formula  space group  method  states at Fermi level with spin-orbit coupling [per eV per atom]
AgIrCl2F4  C2/m, no. 12  r²SCAN  0.37
Cu4Au3  I4/mmm  r²SCAN  0.29